First-principles data

Q: What does r2SCAN+D3(BJ) give for OsSb6O12 (R-3) (remark: doubtful: two programs disagree under rev-vdW-DF2)?
A: The unit cell volume (hexagonal axes) is 848.3 Å³ and the number of formula units Z is 3.

Q: What does HSE06 give for LiCrVF6 (P-31c)?
A: The unit cell volume is 193.3 Å³ and the number of formula units Z is 2.

Task: estimate the PBE result for TaSbNbAsO10 (Amm2).
Answer: unit cell volume (28 atoms) 452.2 Å³ and volume per atom 16.15 Å³

Task: estimate the PBE result for MnRuPt3Ni3 (P4mm).
Answer: unit cell volume 108.1 Å³ and number of atoms in the cell 8

Task: estimate the PET-OMAD-S (machine-learned potential) result for SnAu4Cu (C2/m).
Answer: unit cell volume (Z = 2) 205.1 Å³ and volume per atom 17.09 Å³

Task: estimate the r²SCAN result for BaDy2O4 (Pnma).
Answer: unit cell volume 435.4 Å³ and number of atoms in the cell 28

Q: What does MEAM (force field) give for Zr (Fm-3m)?
A: The unit cell volume (4 atoms) is 93.13 Å³.

Task: estimate the r²SCAN result for Li2GdYF8 (I-4).
Answer: unit cell volume (Z = 2) 291.4 Å³

Task: estimate the LDA result for brookite (TiO2).
Answer: unit cell volume (24 atoms) 248.8 Å³

Task: estimate the SevenNet-l3i5 (machine-learned potential) result for TaMoW2N4 (P3m1).
Answer: unit cell volume 84.39 Å³, number of formula units Z 1 and volume per atom 10.55 Å³

Task: estimate the PBEsol result for SnHg2STe2 (C2/m).
Answer: unit cell volume 630.1 Å³ and number of atoms in the cell 24

Task: estimate the PET-OMAD-S (machine-learned potential) result for Al5InSbAs5 (P3m1).
Answer: unit cell volume (12 atoms) 296.5 Å³

Task: estimate the r²SCAN result for Cu3Se2Br (Cc).
Answer: unit cell volume (24 atoms) 507.6 Å³ and volume per atom 21.15 Å³

Q: What does SevenNet-l3i5 (machine-learned potential) give for Heusler AlCo2Ti?
A: The unit cell volume is 198.7 Å³, the number of formula units Z is 4 and the volume per atom is 12.42 Å³.

Q: What does r2SCAN+rVV10 give for RuCrTe3 (Pmn2_1)?
A: The unit cell volume (Z = 16) is 1847 Å³.

Q: What does r²SCAN give for CdTm3N (Pm-3m)?
A: The unit cell volume is 104.8 Å³ and the number of formula units Z is 1.